Calculated properties

Na4Cu3FeO8 (P-1)
functional: r²SCAN+U
atomic volume: 11 Å3/atom

TlGaUCl6 (P-31c)
functional: HSE06
theoretical lowest direct bandgap: 2.76 eV

CsLiMgTe2 (C2/m)
functional: HSE06
theoretical smallest direct gap: 3.105 eV

BaMg3TiN4 (Cm)
functional: r2SCAN
principal EFG component V_zz at the Ba site: -7.88 ×10²¹ V/m²
Ba-site field-gradient asymmetry parameter: 0.34
magnitude of C_Q(Ba): 45.0 MHz
highest-frequency Ba NQR line: 22.9 MHz
principal EFG component V_zz at the Ti site: 4.59 ×10²¹ V/m²
Ti-site field-gradient asymmetry parameter: 0.34